Crystal & Symmetry & Theory & Remark & Result \\
\hline
Si2GeO6 & C222 & r²SCAN & - & cell volume 260.7 Å³; number of formula units Z 2 \\
Li7Mg8Zn18Ga7O40 & P1 & r²SCAN & - & volume of the unit cell 917.6 Å³; number of formula units Z 1 \\
NbTa$_2$CN$_2$ & P$\bar{6}$m2 & PET-OMat-S (machine-learned potential) & - & unit cell volume 67.16 Å³; number of formula units Z 1 \\
CuAgSb & F$\bar{4}$3m & r²SCAN & - & unit-cell volume 233.5 Å³; number of formula units Z 4 \\
lead(II) carbonate & R$\bar{3}$c & r²SCAN & - & cell volume (hexagonal axes) 445.8 Å³; number of atoms in the cell 30 \\
Y$_3$Rh$_2$Si$_2$ & Pbcm & r²SCAN & - & unit cell volume 568.7 Å³; number of formula units Z 4; volume per atom 20.31 Å³ \\
AgCu$_2$Al & P4mm & SevenNet-0 (machine-learned potential) & doubtful: it relaxed to a cell whose proportions differ from the given one's by over 8% & unit-cell volume (Z = 1) 55.97 Å³; volume per atom 13.99 Å³ \\
NaMoRe$_2$O$_6$ & P1 & r²SCAN & - & unit cell volume (40 atoms) 467.2 Å³ \\
TaCo4Ge5 & P4/mmm & HISS & - & conventional cell volume (Z = 1) 129.2 Å³ \\
ZrMoC2 & R-3m & CHGNet 0.3.0 (machine-learned potential) & - & volume of the unit cell (hexagonal axes, Z = 3) 139.8 Å³; volume per atom 11.65 Å³ \\
C$_3$H$_3$BrN$_2$O$_3$ & P2$_1$/m & rVV10 & - & volume of the unit cell 280.8 Å³; number of atoms in the cell 24 \\
MgAuZn & Cmcm & r²SCAN+rVV10 & - & unit cell volume 207.2 Å³; number of formula units Z 4; volume per atom 17.27 Å³ \\
cubic gallium mononitride & - & GGA-PBEsol & - & unit cell volume 90.92 Å³; number of formula units Z 4; volume per atom 11.36 Å³ \\
tritin tetraoxide & P2$_1$/c & rVV10 & - & unit-cell volume 241.4 Å³; number of atoms in the cell 14; volume per atom 17.24 Å³ \\
trigonal GST147 & - & rev-vdW-DF2 & - & cell volume (12 atoms) 380.5 Å³ \\
UCu$_2$P$_2$ & P$\bar{3}$m1 & r²SCAN & - & cell volume V (Z = 1) 84.35 Å³; volume per atom 16.87 Å³ \\
SrCd$_4$ & I4/mmm & r²SCAN & - & conventional cell volume 256.0 Å³; number of formula units Z 2; volume per atom 25.60 Å³ \\
NbZr3N4 & Pmmm & GGA-PBEsol & - & cell volume 91.62 Å³; number of formula units Z 1 \\
Zr3TiC2Ga2 & P3m1 & r²SCAN & - & unit cell volume 129.5 Å³; number of formula units Z 1 \\
Co$_3$Pt & P4/mmm & r²SCAN & - & unit cell volume 48.60 Å³; number of atoms in the cell 4 \\
NaLuO$_2$ & R$\bar{3}$m & r²SCAN & - & cell volume V (hexagonal axes, 12 atoms) 156.6 Å³; volume per atom 13.05 Å³ \\
chalcopyrite cadmium silicon diarsenide & I$\bar{4}$2d & SCAN & - & volume of the unit cell (Z = 4) 379.7 Å³ \\
Sc2CO & R-3m & GGA-PBEsol & - & conventional cell volume (hexagonal axes, Z = 6) 319.2 Å³; volume per atom 13.30 Å³ \\
GeSi11 & Cm & PET-OMat-S (machine-learned potential) & - & cell volume (Z = 2) 495.6 Å³; volume per atom 20.65 Å³ \\